Simulation summary

formula  symmetry  theory  remark  result
CdHgZn5Se7  R3m, rhombohedral  Stillinger-Weber (force field)  -  cell volume V (hexagonal axes, Z = 3) 1014 Å³
NbMoCu3Al3  Pm  PET-MAD-S 1.6 (machine-learned potential)  -  cell volume V (Z = 2) 226.9 Å³; volume per atom 14.18 Å³
Ti2Si  P-62m, hexagonal  DFT-LDA  -  cell volume V (Z = 3) 134.8 Å³
CoAgAl  P3m1, trigonal  EAM (force field)  -  cell volume V 44.80 Å³; number of formula units Z 1
Ba2GeTe5  Pnma  r²SCAN+rVV10  -  cell volume V 1135 Å³; number of atoms in the cell 32; volume per atom 35.47 Å³
body-centered tetragonal carbon  -  GFN1-xTB (tight binding)  -  cell volume V 46.86 Å³; number of atoms in the cell 8; volume per atom 5.858 Å³
Ta9Cu  Cmmm, orthorhombic  EAM (force field)  -  cell volume V 351.0 Å³; number of atoms in the cell 20; volume per atom 17.55 Å³
NiFe  Fmmm, orthorhombic  MEAM (force field)  -  cell volume V (Z = 16) 367.8 Å³
Ba4Bi2S  C2/m  GGA-PBEsol  -  cell volume V 548.1 Å³; number of formula units Z 2
ZnInAl3As4Se  P1, triclinic  HSE  -  cell volume V 719.7 Å³; number of formula units Z 3
NaTaN2  R-3m, rhombohedral  GGA-PBE  -  cell volume V (hexagonal axes) 145.9 Å³; number of formula units Z 3
In2BiAs  P-4m2, tetragonal  r²SCAN  -  cell volume V (4 atoms) 133.2 Å³
CoNi2Ga  P4/mmm  HSE  doubtful  cell volume V 46.88 Å³; number of formula units Z 1; volume per atom 11.72 Å³
molybdenum diarsenide (MoAs2)  Cmc2_1, orthorhombic  GGA-PBEsol  -  cell volume V 200.3 Å³; number of atoms in the cell 12
Ni5Al3  Cmmm, orthorhombic  HSE12s  -  cell volume V (Z = 2) 179.6 Å³; volume per atom 11.22 Å³
PdAuRe2N4  Pmm2, orthorhombic  r²SCAN  -  cell volume V 91.28 Å³; number of atoms in the cell 8